Calculated properties

1. orthorhombic CuCoGaO4 [Imma, #74]: r2SCAN+U ∂Eg/∂p -4.9 meV/GPa, computed derivative of the band gap with respect to ln V 0.93 eV, computed aV (lowest direct gap) 0.55 eV, logarithmic derivative of the magnetic moment with respect to volume 0.24, modulus of hydrostatic compression 191 GPa
2. rhombohedral SrBi2TiO6 [R3, #146]: r2SCAN ∂Eg/∂p -27.1 meV/GPa, computed derivative of the band gap with respect to ln V 1.81 eV, computed aV (lowest direct gap) 1.59 eV, modulus of hydrostatic compression 66.8 GPa
3. tetragonal silver tetrachloroaluminate [I-4, #82]: r2SCAN+rVV10 ∂Eg/∂p -39.1 meV/GPa, computed derivative of the band gap with respect to ln V 0.51 eV, computed aV (lowest direct gap) 0.44 eV, modulus of hydrostatic compression 13.1 GPa
4. monoclinic BaGe2F6 [C2/c, #15]: r2SCAN ∂Eg/∂p -22.3 meV/GPa, computed derivative of the band gap with respect to ln V 0.54 eV, computed aV (lowest direct gap) 1.56 eV, modulus of hydrostatic compression 24.2 GPa
5. Na2BeO2 [P21/c]: r2SCAN ∂Eg/∂p 74.7 meV/GPa, computed derivative of the band gap with respect to ln V -4.51 eV, computed aV (lowest direct gap) -4.55 eV, modulus of hydrostatic compression 60.4 GPa
6. monoclinic La2OS2 [P21/c, #14]: r2SCAN ∂Eg/∂p -14.3 meV/GPa, computed derivative of the band gap with respect to ln V 1.15 eV, computed aV (lowest direct gap) 0.73 eV, modulus of hydrostatic compression 80.6 GPa
7. orthorhombic Ba2MnSe3 [Pnma, #62]: r2SCAN+rVV10 ∂Eg/∂p -53.5 meV/GPa, computed derivative of the band gap with respect to ln V 2.25 eV, computed aV (lowest direct gap) 2.25 eV, logarithmic derivative of the magnetic moment with respect to volume 0.09, modulus of hydrostatic compression 42.0 GPa
8. monoclinic C4H12Br4CuN2 [C2/c, #15]: r2SCAN+rVV10 ∂Eg/∂p -14.0 meV/GPa, computed derivative of the band gap with respect to ln V 0.22 eV, computed aV (lowest direct gap) 0.23 eV, modulus of hydrostatic compression 16.0 GPa
9. M-antimony(III) oxyfluoride: r2SCAN+rVV10 ∂Eg/∂p -91.2 meV/GPa, computed derivative of the band gap with respect to ln V 2.50 eV, computed aV (lowest direct gap) 2.50 eV, modulus of hydrostatic compression 27.4 GPa
10. orthorhombic AgMgVO4 [Pnma, #62]: r2SCAN ∂Eg/∂p 3.0 meV/GPa, computed derivative of the band gap with respect to ln V -0.31 eV, modulus of hydrostatic compression 106 GPa
11. tetragonal LaY(AsO4)2 [I-4, #82]: r2SCAN ∂Eg/∂p 38.1 meV/GPa, computed derivative of the band gap with respect to ln V -5.56 eV, computed aV (lowest direct gap) -5.56 eV, modulus of hydrostatic compression 146 GPa
12. SiCl2 [Pnma]: r2SCAN+rVV10 ∂Eg/∂p -106 meV/GPa, computed derivative of the band gap with respect to ln V 1.10 eV, computed aV (lowest direct gap) 0.73 eV, modulus of hydrostatic compression 10.3 GPa